Q: What does PET-OMat-S+D3(BJ) (machine-learned potential) give for CdS₃SeZn₃ (R3m, no. 160)?
A: The unit cell volume (hexagonal axes) is 517.9 Å³ and the number of formula units Z is 3.